Ag2ZrF6 (P-31m) by r2SCAN+D3(BJ)-ATM -> atomic volume 15.5 Å³ per atom